Simulation summary

crystal; space group; method; result
BaSr₂Zn₂Ge₂; R3̄m, rhombohedral; r2SCAN+rVV10; "E_hull 67 meV atom⁻¹; cohesive energy 3.04 eV atom⁻¹; density of states at the Fermi level 0.28 per eV per atom; band value of the electronic specific heat coefficient 4.69 mJ/(mol K²); mass density 4.58 g/cm³"
Hf2Ni2Ir2ZnAl; P-4m2; r2SCAN; "E_hull 58 meV atom⁻¹; cohesive energy 5.89 eV atom⁻¹; density of states at the Fermi level 0.46 per eV per atom; band value of the electronic specific heat coefficient 8.64 mJ/(mol K²); mass density 13.36 g/cm³; SOC-corrected formation energy -0.725 eV atom⁻¹"
Sc2Co3Sn; P63/mmc; r2SCAN; "E_hull 41 meV atom⁻¹; cohesive energy 4.59 eV atom⁻¹; density of states at the Fermi level 0.54 per eV per atom; band value of the electronic specific heat coefficient 7.62 mJ/(mol K²); mass density 6.72 g/cm³; SOC-corrected formation energy -0.340 eV atom⁻¹"
Ca₃PuTe₄; P4/mmm, tetragonal; r2SCAN+rVV10; "E_hull 14 meV atom⁻¹; cohesive energy 4.34 eV atom⁻¹; density of states at the Fermi level 0.20 per eV per atom; band value of the electronic specific heat coefficient 3.76 mJ/(mol K²); mass density 5.68 g/cm³; SOC-corrected formation energy -1.754 eV atom⁻¹"
Ca₃Pd₄Ga₇; C2/m, monoclinic; r2SCAN; "E_hull 34 meV atom⁻¹; cohesive energy 3.72 eV atom⁻¹; density of states at the Fermi level 0.34 per eV per atom; band value of the electronic specific heat coefficient 11.3 mJ/(mol K²); mass density 6.63 g/cm³"
CrPd₄Cu₃; P4/mmm, tetragonal; r2SCAN; "E_hull 0.0 meV atom⁻¹; cohesive energy 4.08 eV atom⁻¹; density of states at the Fermi level 0.48 per eV per atom; band value of the electronic specific heat coefficient 9.04 mJ/(mol K²); mass density 10.22 g/cm³"
Zr₄Pd₂N; Fd3̄m, cubic; r2SCAN; "E_hull 0.0 meV atom⁻¹; cohesive energy 6.12 eV atom⁻¹; density of states at the Fermi level 0.64 per eV per atom; band value of the electronic specific heat coefficient 10.64 mJ/(mol K²); mass density 8.08 g/cm³"
PrRh3B; Pm-3m; r2SCAN; "E_hull 0.0 meV atom⁻¹; density of states at the Fermi level 0.55 per eV per atom; band value of the electronic specific heat coefficient 6.45 mJ/(mol K²); mass density 9.98 g/cm³; net magnetisation without the 4f contribution 0.62 μB per formula unit"
Sc₂AuGa; P4/mmm, tetragonal; r2SCAN; "E_hull 23 meV atom⁻¹; cohesive energy 4.33 eV atom⁻¹; density of states at the Fermi level 0.51 per eV per atom; band value of the electronic specific heat coefficient 4.80 mJ/(mol K²); mass density 7.74 g/cm³; SOC-corrected formation energy -0.764 eV atom⁻¹"
Ru₂Rh; Cm, monoclinic; r2SCAN; "E_hull 20 meV atom⁻¹; cohesive energy 6.00 eV atom⁻¹; density of states at the Fermi level 0.85 per eV per atom; band value of the electronic specific heat coefficient 6.00 mJ/(mol K²); mass density 12.46 g/cm³"
Hf₂ZrMn; Cmcm, orthorhombic; r2SCAN; "E_hull 95 meV atom⁻¹; cohesive energy 5.40 eV atom⁻¹; density of states at the Fermi level 0.69 per eV per atom; band value of the electronic specific heat coefficient 6.52 mJ/(mol K²); mass density 10.13 g/cm³; SOC-corrected formation energy 0.008 eV atom⁻¹"
TiPd₄Zn₂Ga; P4/mmm, tetragonal; r2SCAN; "E_hull 49 meV atom⁻¹; cohesive energy 3.95 eV atom⁻¹; density of states at the Fermi level 0.46 per eV per atom; band value of the electronic specific heat coefficient 8.72 mJ/(mol K²); mass density 9.68 g/cm³"
Tm₆Cu₁₆Al₇; Fm3̄m, cubic; r2SCAN; "E_hull 0.0 meV atom⁻¹; density of states at the Fermi level 0.45 per eV per atom; band value of the electronic specific heat coefficient 30.7 mJ/(mol K²); mass density 8.24 g/cm³"
Hf₂FeP; P2₁/m, monoclinic; r2SCAN; "E_hull 112 meV atom⁻¹; cohesive energy 5.97 eV atom⁻¹; density of states at the Fermi level 0.40 per eV per atom; band value of the electronic specific heat coefficient 3.76 mJ/(mol K²); mass density 11.18 g/cm³; SOC-corrected formation energy -0.775 eV atom⁻¹"
ThV₂Al₂₀; Fd3̄m, cubic; r2SCAN; "E_hull 0.0 meV atom⁻¹; cohesive energy 4.01 eV atom⁻¹; density of states at the Fermi level 0.34 per eV per atom; band value of the electronic specific heat coefficient 18.2 mJ/(mol K²); mass density 3.84 g/cm³; SOC-corrected formation energy -0.221 eV atom⁻¹"
HfTi4Nb; P21/m; r2SCAN; "E_hull 82 meV atom⁻¹; cohesive energy 5.18 eV atom⁻¹; density of states at the Fermi level 1.23 per eV per atom; band value of the electronic specific heat coefficient 17.40 mJ/(mol K²); mass density 6.92 g/cm³; SOC-corrected formation energy 0.070 eV atom⁻¹"